First-principles data

## NbIr2 (space group Cmcm, No. 63)
DFT (PBEsol) results
unit-cell volume: 180.9 Å³
number of atoms in the cell: 12

## CdGe2I2Br4 (space group P-3m1, No. 164)
r2SCAN+D4 results
unit-cell volume: 285.0 Å³
number of formula units Z: 1

## Mg3NbIr4 (space group P4/mmm, No. 123)
DFT (PBEsol) results
unit-cell volume (Z = 1): 118.9 Å³

## Ba2Rh5Si4 (space group Fmmm)
DFT (r2SCAN) results
unit-cell volume: 829.0 Å³
number of formula units Z: 4

## ordered CuAl0.5In0.5F4 (space group Immm, No. 71)
SevenNet-l3i5 (machine-learned potential) results
unit-cell volume: 334.4 Å³
number of atoms in the cell: 24

## RbKNa (space group P4/nmm)
vdW-DF3-opt2 results
unit-cell volume: 393.9 Å³
number of formula units Z: 2
volume per atom: 65.65 Å³

## In2GaBAs4 (space group I-42m, No. 121)
hybrid DFT (HSE06) results
unit-cell volume (Z = 2): 362.8 Å³

## Pb4SnS3Te2 (space group I4mm, No. 107)
DFT (PBEsol) results
unit-cell volume: 573.1 Å³
number of atoms in the cell: 20

## Li2CaI4 (space group Cmmm)
PET-OMAD-S+D3(BJ) (machine-learned potential) results
unit-cell volume: 404.8 Å³
number of formula units Z: 2

## alpha-Zn2V2O7 (space group C2/c)
DFT (PBEsol) results
unit-cell volume: 584.8 Å³
number of atoms in the cell: 44

## Cd3HgS4 (space group Pmm2, No. 25)
DFT (r2SCAN) results
unit-cell volume: 205.3 Å³
number of formula units Z: 1

## V6GaSi (space group Pm-3, No. 200)
DFT (r2SCAN) results
unit-cell volume: 104.9 Å³
number of formula units Z: 1

## BaCu2SiS4 (space group I-42m)
DFT (PBEsol) results
unit-cell volume (Z = 2): 321.2 Å³
volume per atom: 20.07 Å³

## Ge2SO3 (space group P2_1, No. 4)
SevenNet-0 (machine-learned potential) results
unit-cell volume (Z = 2): 217.5 Å³
volume per atom: 18.13 Å³

## Ga2AlAs3 (space group Imm2, No. 44)
PET-OMAD-S (machine-learned potential) results
unit-cell volume (12 atoms): 273.6 Å³
volume per atom: 22.80 Å³

## ScHBrF (space group Cmc2_1, No. 36)
HSE06+D3 results
unit-cell volume (16 atoms): 236.5 Å³
volume per atom: 14.78 Å³

## Ba2TiSiO6 (space group Fm-3m, No. 225)
rigid-ion Morse (force field) results
unit-cell volume (40 atoms): 482.0 Å³

## Zr6CN2 (space group C2/m, No. 12)
DFT (r2SCAN) results
unit-cell volume: 301.5 Å³
number of formula units Z: 2

## ZnPt2In (space group Pmm2, No. 25)
DFT (r2SCAN) results
unit-cell volume: 64.18 Å³
number of formula units Z: 1

## Cu2HgSiS4 (space group Pmn2_1, No. 31)
r2SCAN+rVV10 results
unit-cell volume (Z = 2): 303.4 Å³

## Sr2PdO3 (space group Immm)
MACE-MPA-0 (machine-learned potential) results
unit-cell volume (Z = 2): 187.5 Å³
volume per atom: 15.63 Å³

## Ta7W6Bi2 (space group P4/mmm, No. 123)
DFT (r2SCAN) results
unit-cell volume (Z = 1): 292.7 Å³

## Ag3GeF7 (space group R3m)
DFT (PBEsol) results
unit-cell volume (hexagonal axes): 426.6 Å³
number of atoms in the cell: 33

## BaPd2NSb (space group P4mm, No. 99)
DFT (PBEsol) results
unit-cell volume (5 atoms): 102.8 Å³
volume per atom: 20.56 Å³

## Sc2GaAlSe6 (space group Cm)
DFT (LDA) results
unit-cell volume: 442.8 Å³
number of formula units Z: 2

## C16H15NO2 (space group P-1, No. 2)
r2SCAN+rVV10 results
unit-cell volume: 626.3 Å³
number of formula units Z: 2

## Fe2VS4 (space group P-1, No. 2)
DFT (r2SCAN) results
unit-cell volume: 116.2 Å³
number of atoms in the cell: 7

## RbAtBr2 (space group R-3m, No. 166)
r2SCAN+rVV10 results
unit-cell volume (hexagonal axes): 629.9 Å³
number of atoms in the cell: 12
volume per atom: 52.49 Å³

## In2PAs (space group P3m1, No. 156)
PBEsol+D3 results
unit-cell volume: 209.0 Å³
number of formula units Z: 2

## Pb3Se2Te (space group C2/c, No. 15)
MACE-MPA-0 (machine-learned potential) results
unit-cell volume: 768.1 Å³
number of formula units Z: 4

## trigonal Li2ZrF6
SCAN results
unit-cell volume (9 atoms): 97.47 Å³
volume per atom: 10.83 Å³

## NaCdP (space group F-43m, No. 216)
DFT (PBEsol) results
unit-cell volume (12 atoms): 254.0 Å³